| compound | space group | theory | result |
|---|---|---|---|
| Ge7SiC8 | P3m1 | rev-vdW-DF2 | unit cell volume 206.9 Å³; number of formula units Z 1 |
| Rb2GeSe3 | C2/m | PET-OMat-S (machine-learned potential) | conventional cell volume 883.9 Å³; number of formula units Z 4 |
| ZnTeO4 | P2/c | r²SCAN | volume of the unit cell 133.8 Å³; number of formula units Z 2 |
| MgHgZn2S4 | P3m1 | PBEsol | unit cell volume (8 atoms) 171.9 Å³; volume per atom 21.48 Å³ |